DFT results

## CsB3Se5 (P212121)
r2SCAN+rVV10 results
volume of the unit cell: 946.4 Å³
number of atoms in the cell: 36
volume per atom: 26.29 Å³

## Al2Ge (I4/mcm)
DFT (PBEsol) results
cell volume V: 217.6 Å³
number of atoms in the cell: 12
volume per atom: 18.14 Å³

## HfNbZr2S8 (C222)
PET-MAD-S 1.6 (machine-learned potential) results
unit-cell volume (Z = 2): 542.5 Å³

## CsRb2KI4 (Cmmm)
r2SCAN+D4 results
volume of the conventional unit cell (16 atoms): 803.5 Å³

## PrAuSn (P63mc)
r2SCAN meta-GGA results
volume of the conventional unit cell: 152.8 Å³
number of formula units Z: 2

## BaCaTi2O6 (Pmm2)
MACE-MPA-0 (machine-learned potential) results
cell volume: 131.6 Å³
number of formula units Z: 1

## CsKH2I4 (I422)
r2SCAN meta-GGA results
unit cell volume: 631.5 Å³
number of atoms in the cell: 16

## Sc2InAlN4 (P2/m)
PET-OMat-S (machine-learned potential) results
conventional cell volume (8 atoms): 89.42 Å³
volume per atom: 11.18 Å³

## CaLa2SnO6 (R-3)
r2SCANh results
volume of the conventional unit cell (hexagonal axes, Z = 3): 431.7 Å³

## TaNb5Ir2 (P-4m2)
N12 results
unit cell volume: 134.2 Å³
number of formula units Z: 1
volume per atom: 16.77 Å³

## NaTlCdTe2 (C2/m)
optB88-vdW results
volume of the conventional unit cell (Z = 4): 672.4 Å³

## cubic Mg2Ge
r2SCANh results
cell volume V: 256.0 Å³
number of formula units Z: 4

## HfTi2N3I3 (Pmmn)
r2SCAN+rVV10 results
unit-cell volume: 393.7 Å³
number of atoms in the cell: 18

## ScPtZn (Cmcm)
DFT (PBEsol) results
volume of the unit cell: 200.9 Å³
number of formula units Z: 4

## wurtzite SiGe
DFT-LDA results
conventional cell volume: 82.27 Å³
number of formula units Z: 2

## ZrPdZn2 (P21/m)
r2SCAN meta-GGA results
volume of the conventional unit cell: 131.4 Å³
number of formula units Z: 2

## CdIrLi2 (I4/mmm)
SG4 results
cell volume V: 115.0 Å³
number of formula units Z: 2

## Re2As3P5 (P1)
HSE06 hybrid DFT results
conventional cell volume: 170.0 Å³
number of formula units Z: 1

## beta-quartz GeO2
r2SCAN meta-GGA results
volume of the unit cell (Z = 3): 150.8 Å³

## Zn2In2Se3S (P4/mmm)
DFT (PBEsol) results
volume of the conventional unit cell (8 atoms): 165.5 Å³

## Hg7S2Te5 (R3m)
Stillinger-Weber (force field) results
unit cell volume (hexagonal axes): 1300 Å³
number of atoms in the cell: 42
volume per atom: 30.95 Å³

## BaCdSn2 (Amm2)
DFT (PBE) results
unit-cell volume: 286.2 Å³
number of formula units Z: 2

## LaSc2Ge3 (Cmcm)
r2SCAN meta-GGA results
unit cell volume (Z = 4): 526.3 Å³
volume per atom: 21.93 Å³

## CuBiO3 (R-3c)
SevenNet-0 (machine-learned potential) results
cell volume (hexagonal axes, 30 atoms): 424.8 Å³
volume per atom: 14.16 Å³